Computed values

At the r²SCAN level, cubic potassium molybdenum oxide (KMoO₃) in Pm3̄m, #221 shows a volume of the conventional unit cell (Z = 1) of 60.10 Å³.